* zinc pyrophosphate (Zn2P2O7) in No. 14: PBEsol volume of the unit cell (44 atoms) 483.1 Å³, volume per atom 10.98 Å³
* LiTiRhSn in F-43m: r²SCAN volume of the unit cell (Z = 4) 245.3 Å³, volume per atom 15.33 Å³